DFT results

* cubic RuGe(100)/orthorhombic CaH2(100) junction: r2SCAN+rVV10 with HSE06 band edges valence-band offset (RuGe minus CaH2) 2.02 eV, conduction-band offset (RuGe minus CaH2) -1.56 eV